First-principles data

According to HSE06, AuLaO<sub>3</sub> (Pbcm, No. 57) has an electronic part of the relative permittivity (ε<sub>el</sub>) of 4.80, an index of refraction (n) of 2.19, an optical anisotropy Δn of 0.408, a reflectance in the transparent region below the gap of 0.139 and an optical polarizability of 10.1 Å³ per formula unit.